Calculated properties

Q: What does HSE06 hybrid DFT give for Cs$_2$Ca$_2$H$_2$Cl$_3$F (C2/m)?
A: The conventional cell volume is 520.5 Å³ and the number of formula units Z is 2.

Q: What does DFT-LDA give for YTlGeCl$_6$ (P312)?
A: The unit cell volume (9 atoms) is 252.0 Å³ and the volume per atom is 28.00 Å³.

Task: estimate the r2SCAN meta-GGA result for Tl$_2$SbAsO$_6$ (P-31c).
Answer: unit cell volume (20 atoms) 350.8 Å³

Q: What does r²SCAN+D3 give for LuCd$_4$O(BO$_3$)$_3$ (Cm)?
A: The unit-cell volume (36 atoms) is 418.3 Å³.